DFT results

HSEsol predicts that MgZnS2 in Pm (remark: doubtful: it includes the strain energy of another functional's geometry) has an energy per atom referenced to the Cm atomic arrangement of 3.144 meV atom⁻¹.